Hf3NbCN3 (#123); DFT-r2SCAN; cell volume: 92.61 Å³; number of formula units Z: 1
La6PdIn2 (P-62m); N12; cell volume V (9 atoms): 279.4 Å³
FeB2 (P6/mmm); DFT-PBEsol; unit cell volume (Z = 1): 21.16 Å³
ScAu5 (F-43m); DFT (LDA); unit-cell volume (Z = 4): 427.3 Å³; volume per atom: 17.80 Å³